Computed values

NaAgReCl6 [P-31c] by r2SCAN+rVV10 => energy above the hull (EAH) 22 meV atom⁻¹, cohesive energy per atom 3.38 eV atom⁻¹, ρ 4.18 g/cm³, SOC-corrected formation energy -1.132 eV atom⁻¹
In2SnI8 [C2/m] by r2SCAN+rVV10 => energy above the hull (EAH) 28 meV atom⁻¹, cohesive energy per atom 2.41 eV atom⁻¹, ρ 4.74 g/cm³, SOC-corrected formation energy -0.548 eV atom⁻¹
triclinic Na2HgPdCl6 [P1] by r2SCAN+rVV10 => energy above the hull (EAH) 37 meV atom⁻¹, cohesive energy per atom 2.82 eV atom⁻¹, ρ 3.80 g/cm³, SOC-corrected formation energy -1.287 eV atom⁻¹
monoclinic Rb2Ba2IrO6 [C2/m] by r2SCAN => energy above the hull (EAH) 56 meV atom⁻¹, cohesive energy per atom 4.51 eV atom⁻¹, ρ 5.38 g/cm³, SOC-corrected formation energy -1.817 eV atom⁻¹
CrSbS3 [Pnma] by r2SCAN+rVV10 => energy above the hull (EAH) 0.0 meV atom⁻¹, cohesive energy per atom 3.87 eV atom⁻¹, ρ 4.41 g/cm³, SOC-corrected formation energy -0.707 eV atom⁻¹
orthorhombic Tl2Ni3S4 [Fmmm] by r2SCAN => energy above the hull (EAH) 0.0 meV atom⁻¹, cohesive energy per atom 3.81 eV atom⁻¹, ρ 6.33 g/cm³, SOC-corrected formation energy -0.451 eV atom⁻¹
orthorhombic Gd3LuV4O16 [C222] by r2SCAN => energy above the hull (EAH) 3 meV atom⁻¹, cohesive energy per atom 6.60 eV atom⁻¹, ρ 5.67 g/cm³
rhombohedral TlSrSBr [R3m] by r2SCAN+rVV10 => energy above the hull (EAH) 47 meV atom⁻¹, cohesive energy per atom 3.89 eV atom⁻¹, ρ 5.26 g/cm³, SOC-corrected formation energy -1.637 eV atom⁻¹
monoclinic K3Sm2TbTe6 [C2/m] by r2SCAN+rVV10 (remark: 4f levels left out) => energy above the hull (EAH) 0.0 meV atom⁻¹, ρ 5.21 g/cm³, SOC-corrected formation energy -1.655 eV atom⁻¹
SrI2-type CaCl2 by r2SCAN => energy above the hull (EAH) 6 meV atom⁻¹, cohesive energy per atom 4.29 eV atom⁻¹, ρ 2.45 g/cm³; vs measured: CaCl2 (Pnnm): cohesive energy 1217.4 kJ/mol (298 K, enthalpy of atomisation at 298.15 K); CaCl2 (hydrophilite, Pnnm): density 2.15 g/cm³
orthorhombic CaBi2O(PO4)2 [Pnma] by r2SCAN => energy above the hull (EAH) 70 meV atom⁻¹, cohesive energy per atom 5.05 eV atom⁻¹, ρ 5.57 g/cm³, SOC-corrected formation energy -2.195 eV atom⁻¹
CH10Cl3MnNO2 [P21/c] by r2SCAN+U+rVV10 => energy above the hull (EAH) 24 meV atom⁻¹, ρ 1.94 g/cm³
rhombohedral CaMn2HfO6 [R3] by r2SCAN+U => energy above the hull (EAH) 72 meV atom⁻¹, ρ 6.07 g/cm³, SOC-corrected formation energy -2.826 eV atom⁻¹
triclinic H2Te2S4 [P1] by r2SCAN+rVV10 => energy above the hull (EAH) 68 meV atom⁻¹, cohesive energy per atom 2.75 eV atom⁻¹, ρ 3.56 g/cm³, SOC-corrected formation energy 0.007 eV atom⁻¹
monoclinic Rb5H3Cl2 [C2/m] by r2SCAN+rVV10 => energy above the hull (EAH) 21 meV atom⁻¹, cohesive energy per atom 2.44 eV atom⁻¹, ρ 2.79 g/cm³
Ag2Pb3Br8 [C2/m] by r2SCAN+rVV10 => energy above the hull (EAH) 44 meV atom⁻¹, cohesive energy per atom 2.94 eV atom⁻¹, ρ 5.75 g/cm³, SOC-corrected formation energy -0.754 eV atom⁻¹